First-principles data

Li2ZnO2 (Fdd2) | DFT-r2SCAN | average volume per atom 9.7 Å3/atom
Y2AgF7 (R-3m) | DFT-r2SCAN | average volume per atom 14.6 Å3/atom